Computed values

Formula & Symmetry & Case & Functional & HSE06 hole conductivity mass m*$_{cond}$ [m₀] \\
\hline
In$_{3}$AlP$_{4}$ & I$\bar{4}$2m & carriers: holes & a thermal average over PBEsol's bands (fitted to HSE06's, with spin-orbit coupling) & 0.638 \\